Simulation summary

LaZnSi in I41md | HISS | lowest optical phonon at the zone centre (negative if imaginary) 99.77 cm⁻¹
La4SiTeSe2 in P2/m | r²SCAN+rVV10 | volume 30.2 Å³/atom
Sr2RuTaO6 in Fm-3m | r²SCAN | states at Fermi level with spin-orbit coupling 0.31 per eV per atom
NbVCTe2 in P3m1 | r²SCAN+rVV10 | interband ε2 (0.5 eV) 44 | interband ε2 (0.75 eV) 34 | interband ε2 (1 eV) 22 | interband ε2 (1.25 eV) 18 | interband ε2 (1.5 eV) 18 | interband ε2 (2 eV) 16
ThOSe in P4/nmm, electron carriers | HSE06 + spin-orbit coupling | Seebeck coefficient at 900 K (doping 1e+18 per cm³) -535 μV/K | Seebeck coefficient at 900 K (doping 1e+19 per cm³) -338 μV/K | Seebeck coefficient at 900 K (doping 1e+20 per cm³) -156 μV/K
Fd-3m TiW(111) [bcc (111)] on P63/mmc InSe(0001) | r²SCAN+rVV10 | shortest distance across 2.48 Å | interface dipole -1.83 eV
Pd8InTe2 in C2/m | r²SCAN (remark: metallic, and in good metals electrons carry most of the heat) | electronic thermal conductivity by Wiedemann Franz at 300 K 36 W/(m K) | bulk over shear modulus 3.77 | longitudinal sound speed 3.83 km/s | transverse sound speed 1.70 km/s | mean sound speed 1.91 km/s | Debye temperature 221 K | minimum lattice thermal conductivity 0.60 W/(m K)
Cs2NaErCl6 in Fm-3m, Zr dopant on an Er site (Zr_Er), in the growth that favours it most | r²SCAN+rVV10 with HSE06 band edges | formation energy with Fermi level at valence band top (charge +1) -3.99 eV | formation energy with Fermi level at valence band top (charge 0) 0.14 eV | formation energy with Fermi level at valence band top (charge -1) 5.74 eV | formation energy with Fermi level at valence band top (charge -2) 12.66 eV